Simulation summary

NbMo2Al (P4_2/mmc) | r2SCAN+rVV10 | net magnetic moment 0.00 μB per formula unit
AuFe (R-3m) | DFT-PBEsol (remark: another spin order may be lower) | total spin moment 2.87 μB/formula unit
CuSn(PO4)2 (P2_1/m) | r2SCAN+U | net magnetic moment 0.00 μB per formula unit
BaY2Mo2O3N4 (I4/mmm) | r2SCAN+rVV10 | net magnetic moment 0.00 μB per formula unit